monoclinic Na3VF6
functional: r2SCAN+U
square root of the per-axis mean-square displacement (MSD) of Na at 0 K: 0.068 Å
square root of the per-axis mean-square displacement (MSD) of V at 0 K: 0.042 Å
square root of the per-axis mean-square displacement (MSD) of F at 0 K: 0.068 Å

Be(H2PO2)2 [P41212], (104) surface, ending in H over H4O
functional: r2SCAN+rVV10
surface energy: 0.44 J/m^2

La14AlSn [P4/mmm]
functional: r²SCAN
shortest La–Al distance: 3.56 Å
La–La nearest-neighbor distance: 3.58 Å
shortest La–Sn distance: 3.60 Å

Cs2Rb2Sb2O5 [Cm]
functional: r2SCAN+rVV10 shifted to the HSE06 gap
long-wavelength limit of the optical refractive index n∞: 1.81
clamped-ion dielectric permittivity ε(∞): 3.27
refractive index n (λ = 589 nm): 1.86
Δn(λ → ∞): 0.061
birefringence Δn at 589 nm: 0.075
Abbe number (νd): 20